With r²SCAN, we obtain for AlTaHf5C3 in P3m1, #156 a unit cell volume of 162.1 Å³ and a number of formula units Z of 1.
With PET-OMAD-S (machine-learned potential), we obtain for HgSnSeTe in R3m, #160 a unit cell volume (hexagonal axes) of 316.7 Å³ and a number of atoms in the cell of 12.
Calculations on CoFe3As8 in P2/m, #10 with r²SCAN yield a unit cell volume of 183.4 Å³ and a number of atoms in the cell of 12.
Calculations on PdVTiSb3 in R3c, #161 with r²SCAN yield a unit cell volume (hexagonal axes, Z = 6) of 778.3 Å³.
Calculations on Na2RbCsH4 in P4mm, #99 with r²SCAN yield a unit cell volume of 172.6 Å³ and a number of formula units Z of 1.
With r²SCAN, we obtain for TiV4O8 in C2/m, #12 (remark: not the ground state) a unit cell volume (Z = 2) of 280.9 Å³.
With r²SCAN, we obtain for Rb3Nb(O2)4 in I-42m a unit cell volume of 401.3 Å³, a number of atoms in the cell of 24 and a volume per atom of 16.72 Å³.
With r²SCAN, we obtain for Ni3Mn5As4 in Pm, #6 a unit cell volume of 171.1 Å³, a number of atoms in the cell of 12 and a volume per atom of 14.26 Å³.
With HSE12, we obtain for SnRh2Ti in Immm, #71 a unit cell volume (8 atoms) of 121.9 Å³.
With MACE-MPA-0 (machine-learned potential), we obtain for Sn2CuPd in P3m1, #156 a unit cell volume (Z = 3) of 241.1 Å³.
Calculations on SrBaNa2Sb2 in P-4m2, #115 with HSE yield a unit cell volume of 235.1 Å³, a number of formula units Z of 1 and a volume per atom of 39.19 Å³.
With r2SCAN+rVV10, we obtain for ordered Hg0.4Cd0.6Se in P3m1, #156 a unit cell volume of 858.9 Å³, a number of atoms in the cell of 30 and a volume per atom of 28.63 Å³.
With PET-OMat-S (machine-learned potential), we obtain for Cu6SnGe in P4/mmm a unit cell volume of 109.2 Å³ and a number of formula units Z of 1.
With r²SCAN, we obtain for MoNbKO6 in P1, #1 a unit cell volume of 570.2 Å³, a number of formula units Z of 4 and a volume per atom of 15.84 Å³.
Calculations on MoC in F-43m with PET-MAD-S 1.6 (machine-learned potential) yield a unit cell volume (Z = 4) of 102.6 Å³.
Calculations on HgK2Te2 in I4/mmm, #139 with PBEsol+D3(BJ) yield a unit cell volume (Z = 2) of 406.8 Å³.